Formula; Symmetry; Functional; Unit cell volume (10 atoms) [Å³]
tetragonal Pd2Au2Al; I4/mmm; r2SCAN; 156.1